Computed values

| crystal | symmetry | system | method | Seebeck coefficient calculated with AMSET at 900 K and an electron concentration of 10¹⁹ cm⁻³ [μV K⁻¹] | peak n-type thermoelectric power factor S²σ at 900 K along the most favorable axis, from AMSET [μW/(cm K²)] | ratio of the maximum n-type power factor along the best axis to the worst-axis power factor at the same carrier concentration (AMSET, 900 K) |
|---|---|---|---|---|---|---|
| Ga3Te2Se | Cmcm | temperature: 900, bands: hse06, carriers: electrons, doping: 19 | AMSET without the carriers' screening of phonons (r2SCAN's bands fitted to HSE06's, with spin-orbit coupling) | -380 | 27.7 | 2.1 |